Computed values

Task: estimate the PBEsol result for intermetallic LiPtGa2 (Fm-3m).
Answer: unit cell volume (16 atoms) 225.1 Å³ and volume per atom 14.07 Å³

Q: What does r²SCAN give for rock-salt ScS (Fm-3m)?
A: The unit cell volume is 141.5 Å³ and the number of formula units Z is 4.

Task: estimate the r²SCAN result for hafnium titanium nitride (Hf2TiN3) (P-3m1).
Answer: unit cell volume 65.58 Å³, number of atoms in the cell 6 and volume per atom 10.93 Å³

Q: What does r²SCAN give for cobalt beryllium boride (Co3Be2B) (Cmmm)?
A: The unit cell volume (12 atoms) is 96.72 Å³ and the volume per atom is 8.060 Å³.

Q: What does PBEsol give for InAl2BAs4 (R3m)?
A: The unit cell volume (hexagonal axes) is 523.3 Å³, the number of atoms in the cell is 24 and the volume per atom is 21.80 Å³.

Task: estimate the PET-OMAD-S (machine-learned potential) result for orthorhombic nickel monogermanide.
Answer: unit cell volume 104.8 Å³ and number of formula units Z 4

Task: estimate the PBEsol result for InBPAs (Pm).
Answer: unit cell volume (Z = 2) 150.1 Å³ and volume per atom 18.76 Å³

Task: estimate the r2SCAN+rVV10 result for KBi(IO3)4 (P21212).
Answer: unit cell volume 547.6 Å³ and number of formula units Z 2

Q: What does r²SCAN give for intermetallic AuZn5 (P-62m)?
A: The unit cell volume is 87.06 Å³ and the number of atoms in the cell is 6.

Q: What does r²SCAN give for intermetallic Nb2Fe (Pmmm)?
A: The unit cell volume (12 atoms) is 190.2 Å³.

Task: estimate the PET-OMAD-S (machine-learned potential) result for HfZrB2 (Amm2).
Answer: unit cell volume 103.5 Å³ and number of formula units Z 2

Q: What does PBEsol give for potassium metaniobate (R-3)?
A: The unit cell volume (hexagonal axes, Z = 6) is 447.6 Å³ and the volume per atom is 14.92 Å³.

Q: What does r²SCAN give for SrCuZn3 (Cmcm)?
A: The unit cell volume (Z = 4) is 388.2 Å³.

Task: estimate the r2SCAN+U result for Mn7V(PO4)12 (P1).
Answer: unit cell volume (68 atoms) 776.6 Å³

Q: What does SOGGA give for intermetallic AgZn5 (P4/mmm)?
A: The unit cell volume (Z = 1) is 85.68 Å³.

Task: estimate the r2SCAN+rVV10 result for K6Na(AsF6)7 (P-3).
Answer: unit cell volume 913.9 Å³, number of atoms in the cell 56 and volume per atom 16.32 Å³

Task: estimate the PBE result for Ge4SSeTe2 (C2/m).
Answer: unit cell volume 386.2 Å³ and number of atoms in the cell 16

Q: What does PET-MAD-S 1.6 (machine-learned potential) give for SnGe9 (Imm2)?
A: The unit cell volume (20 atoms) is 483.2 Å³ and the volume per atom is 24.16 Å³.

Task: estimate the r²SCAN result for germanium(IV) oxide (R32).
Answer: unit cell volume (hexagonal axes) 508.7 Å³ and number of formula units Z 9

Q: What does SevenNet-0 (machine-learned potential) give for Pt2Ni6GeSi7 (Pm)?
A: The unit cell volume is 210.8 Å³, the number of formula units Z is 1 and the volume per atom is 13.17 Å³.

Q: What does MACE-MPA-0+D3(BJ) (machine-learned potential) give for C4H9NO3 (P212121)?
A: The unit cell volume is 573.8 Å³, the number of formula units Z is 4 and the volume per atom is 8.438 Å³.

Task: estimate the PET-OMAD-S (machine-learned potential) result for Ga3AlN3P (P3m1).
Answer: unit cell volume 105.3 Å³ and number of formula units Z 1

Task: estimate the PET-OMat-S (machine-learned potential) result for molybdenum nickel phosphide (MoNiP) (Pnma).
Answer: unit cell volume 148.0 Å³, number of formula units Z 4 and volume per atom 12.33 Å³

Q: What does CHGNet 0.3.0 (machine-learned potential) give for Ba2CoO3 (Immm)?
A: The unit cell volume is 216.5 Å³ and the number of atoms in the cell is 12.